Task: estimate the r²SCAN result for Cd1 Mg1 Se3 Zn1 (P21, no. 4).
Answer: mean high-frequency relative permittivity 5.498 and mean long-wavelength refractive index 2.345

Q: What does r²SCAN give for Au1 Sr1 Zn3(001) (I4mm, no. 107) (outermost layer a half-occupied layer of Zn, subsurface Sr)?
A: The work function φ is 3.5 eV.

Q: What does r²SCAN give for V2Si (Pnma)?
A: The net magnetic moment μ is 0.0 μB/atom.

Q: What does r2SCAN, from the optical spectrum give for YCuAsO (P4/nmm) (wavelength: 1064, thickness: 10)?
A: The free-carrier plasma frequency ωp is 3.59 eV.

Task: estimate the r²SCAN result for C1 Nb1 Ti3 (C2/m, no. 12).
Answer: bulk modulus B0 153 GPa

Task: estimate the r2SCAN+rVV10 result for Ge2 S4 Si1(110) (P21/c, no. 14) (outermost layer GeS, subsurface S, from the bulk band edges).
Answer: VBM depth below vacuum 5.9 eV

Task: estimate the r2SCAN+rVV10 result for Al2 Rb2 Sb3 (C2/m, no. 12) (300 K) (remark: metallic, and in good metals electrons carry most of the heat; the lattice part leaves out scattering by electrons, so may be too high).
Answer: lattice contribution to the thermal conductivity parallel to a 0.60 W/(m·K), lattice thermal conductivity κl in the b direction 0.75 W/(m·K) and κL along c 0.77 W/(m·K)

Q: What does r²SCAN give for Mg1 Rh2 Zn6 (C2/m, no. 12)?
A: The C_abs/V of a small sphere in water (400–700 nm) is 18 μm²/μm³ and the C_abs/V of a small sphere in water (700–1350 nm) is 4.9 μm²/μm³.

Task: estimate the HSE result for N1 O1 Zr3 (R-3, no. 148).
Answer: computed band gap 0.0 eV

Q: What does MACE-MPA-0 (machine-learned potential) give for Sr4Hf3O10 (I4/mmm) (-1% biaxial strain in the (110) plane)?
A: The cell volume per atom is 15 Å³/atom.

Q: What does r2SCAN with HSE06 band edges give for Mn on Sn's site in Cu2ZnSnSe3S (P1) (remark: further charges may be stable)?
A: The E(2-/1-) - E_VBM is 0.42 eV and the E_CBM - E(2-/1-) is 0.49 eV.

Task: estimate the r2SCAN+U+rVV10 shifted to the HSE06 gap result for Br12 Mn5 Na1 (C2/m, no. 12).
Answer: static refractive index n(0) 2.56, electronic dielectric constant 6.55, 589 nm refractive index 1.86, long-wavelength birefringence 1.078, optical birefringence at 589 nm 0.237 and absorption threshold for vertical transitions at α = 1 μm⁻¹ 0.57 eV

Q: What does r2SCAN + SOC give for electrons as charge carriers in In1 Se3 (P1, no. 1) (remark: The undoped crystal's own electrons and holes change the coefficient by 10 μV/K or more up to 10¹⁸ per cm³ at 900 K, and the second set's often at heavier doping and lower temperature too. Those values hang on the gap, and on giving electrons and holes the same relaxation time. r2SCAN usually makes a gap too narrow. HSE06 gives these bands a gap of 1.38 eV)?
A: The largest ratio of power factor to scattering time at room temperature is 5.8 ×10¹⁰ W/(m K² s), the largest ratio of power factor to scattering time at 600 K is 17 ×10¹⁰ W/(m K² s) and the largest ratio of power factor to scattering time at 900 K is 27 ×10¹⁰ W/(m K² s).

Q: What does r2SCAN+U and HSE06 give for ZnMnO(PO4) (C2/c)?
A: The electronic dielectric constant is 3.57, the ionic dielectric constant is 8.95, the RI is 1.89, the birefringence is 0.200, the sub-bandgap reflectance is 0.095 and the electronic part of the polarisability (αel) is 9.94 Å³ per formula unit.

Q: What does HSE give for ZnScCrO4 (Imma)?
A: The maximum magnitude of the atomic-sphere moment μ(Cr) is 2.46 μ_B.

Q: What does PET-OMAD-S (machine-learned potential) give for Bi1 Li2 Rb1 (Fm-3m, no. 225)?
A: The polycrystalline longitudinal sound velocity is 2.485 km s⁻¹, the transverse sound velocity vt of the polycrystalline aggregate is 1.216 km s⁻¹ and the θD from the mean sound velocity is 137.3 K.

Task: estimate the r²SCAN result for As5 Cu6 Mg2 (I4/mmm, no. 139).
Answer: real relative permittivity (n² − k²) at 633 nm -6.8 and imaginary dielectric function ε2(633 nm) 8.8

Q: What does r2SCAN with spin-orbit coupling give for Ba1 Pb1 Sn1 (P2/m, no. 10)?
A: The E_inv (r2SCAN, negative for inverted bands) is -1.89 eV.

Task: estimate the r²SCAN result for Rh2Si (Pnma).
Answer: shear modulus G 80.4 GPa, E-modulus 217 GPa, Poisson's ratio (μ) 0.35, density 9.86 g cm⁻³, bulk modulus (K) 234 GPa and universal anisotropy index A^U 1.2
In the lab, Rh2Si (Pnma) shows a density of 9.899 g/cm³ (PbCl2 type, X-ray density).

Q: What does r2SCAN+rVV10 give for a cubic CdSe(100)/cubic InAs(100) stack, lattice match 3?
A: The shortest interatomic distance across the interface is 2.59 Å.

Q: What does r²SCAN give for C1 Ca2 F2 N2 (P-3m1, no. 164)?
A: The electronic dielectric constant is 2.64, the ionic dielectric constant is 4.50, the RI is 1.62, the birefringence is 0.194, the sub-bandgap reflectance is 0.057 and the electronic part of the polarisability (αel) is 8.34 Å³ per formula unit.

Task: estimate the r2SCAN+D3(BJ) result for Nb1 Ti2 Zn3(110) (P4/mmm, no. 123) (4.0 Å thick film).
Answer: surface energy 2.2 J m-2

Q: What does GGA-PBEsol give for Al3 As5 B1 Ga1(100) (Imm2, no. 44) (3.9 Å thick film)?
A: The surface energy is 0.6 J m-2.

Q: What does r2SCAN+rVV10 give for MgGaBi (Pnma)?
A: The plasma frequency is 2.69 eV, the RMS Fermi velocity is 6.44 ×10⁵ m/s, the product of resistivity and mean free path is 47.6 ×10⁻¹⁶ Ω m², the lowest free-carrier plasma energy is 2.21 eV, the max. plasma freq. is 3.01 eV and the figure of merit ρλ along the optimal transport axis is 38.0 ×10⁻¹⁶ Ω m².

Q: What does DFT-LDA give for TiTa2Ge6 (C222) (remark: doubtful: it includes the strain energy of another functional's geometry)?
A: The formation energy is -0.4 eV/atom.

Task: estimate the GGA-PBEsol result for ordered Sr0.5Ca1.5Si0.75Ge0.25 (Pm, no. 6).
Answer: computed band gap 0.3 eV

Q: What does r2SCAN with HSE06 band edges give for a native oxygen interstitial (O_i) in Ca6 Hf1 O8 (Fm-3m, no. 225)?
A: The ZPL (h⁺ capture at q = -1) is 3.25 eV, the relaxation energy E_rel (hole capture, initial charge -1) is 2.27 eV, the emission maximum assuming radiative hole capture by a center of charge -1 is 0.98 eV and the emission linewidth at room temperature for hole capture by the -1 charge state is 0.86 eV.

Q: What does r²SCAN give for Ta2C (I4/mcm)?
A: The density is 16.01 g cm⁻³, the mean distance to the closest neighbouring atom is 2.405 Å, the length of lattice vector a is 5.521 Å, the length of lattice vector c is 5.089 Å and the avg. NN distance at the C site (10 neighbors) is 2.433 Å.
Experiment gives Ta2C (P-3m1) a density of 15.2 g/cm³.

Task: estimate the B1WC result for Al2 Ge1 S1 (I-42d, no. 122) (pressure: 2 GPa).
Answer: computed minimum direct band gap 2.229 eV and median ħω of optical transitions 4.816 eV

Q: What does r²SCAN give for Al3 Pd2 U1 (P6/mmm, no. 191)?
A: The net magnetic moment μ is 0.0 μB/atom.

Q: What does r²SCAN give for Ga3 Sr6 Zn1 (P21/m, no. 11)?
A: The average Bader volume of Sr is 26.5 Å^3, the average Bader volume of Zn is 58.8 Å^3 and the average Bader volume of Ga is 46.9 Å^3.

Task: estimate the r2SCAN+rVV10 result for Br1 La1 Na2 O12 Sb4 (R-3, no. 148).
Answer: cell volume per atom 16 Å³/atom